DFT (r2SCAN) predicts that AgCuZnSnTe₄ [I4̄] has a conventional cell volume (Z = 2) of 485.8 Å³. DFT (r2SCAN) predicts that Ti₂FeNi₉ [P4/mmm] has a unit-cell volume (Z = 1) of 134.6 Å³ and a volume per atom of 11.22 Å³. DFT (r2SCAN) predicts that FrCuF3 [I4/mcm] has a volume of the unit cell (Z = 4) of 348.1 Å³. DFT (PBEsol) gives LaAgO₃ [Ama2] a volume of the conventional unit cell (Z = 4) of 293.0 Å³.